First-principles data

compound; symmetry; system; method; remark; result
Ca₁₀(AsO₄)₆Se; P3̄; at 300 K; DFT (r2SCAN); -; "lattice thermal conductivity 1.4 W/(m K); isotopically pure lattice thermal conductivity 1.4 W/(m K); lattice thermal conductivity in 100 nm grains 1.3 W/(m K); lattice thermal diffusivity 0.60 mm²/s; isochoric heat capacity 2.25 MJ/(m³ K); heat capacity weighted anharmonic linewidth percent of frequency 3.8"
rocksalt NiO; -; -; r²SCAN+U; -; net moment 0.0 μB per atom
Rb₂Li₁₄Pb₃O₁₄ (rubidium lithium lead oxide); Immm; O-site N, site 8l at 0 0.19 0.37; DD-RSH-CAM; further charges may be stable; "transition level above valence band (+3/+2) 2.12 eV; transition level below conduction band (+3/+2) 2.89 eV; transition level above valence band (+2/+1) 2.25 eV; transition level below conduction band (+2/+1) 2.76 eV; transition level above valence band (+1/0) 2.36 eV; transition level below conduction band (+1/0) 2.65 eV"
AuInSb (gold indium antimonide); P3m1; -; r²SCAN+rVV10; -; "band centre from the Fermi level (filled shells, Sb 5s) -9.15 eV; electrons per atom (filled shells, Sb 5p) 3.3; band centre from the Fermi level (filled shells, Sb 5p) -3.10 eV"
La₆As₃P₂Te; C2/m; -; r²SCAN+rVV10; -; "absorption of a small sphere in water (400 to 700 nm) 9.7 μm²/μm³; absorption of a small sphere in water (700 to 1350 nm) 2.6 μm²/μm³"
cubic GaP(110) grown on tetragonal AlInP₂(112) [zincblende (110)], lattice match 2; -; -; r²SCAN+rVV10 with HSE06 band edges; not checked against measurements; "valence offset (film less substrate) 0.17 eV; conduction offset (film less substrate) 0.19 eV"
LaCu₂P₂ (lanthanum copper phosphide); I4/mmm; -; DFT (r2SCAN); -; energy of formation -0.8 eV per atom
Cs₄AcO₄ (cesium actinium oxide); C2/m; -; r²SCAN+rVV10; -; mean electron mass 7.70 electron masses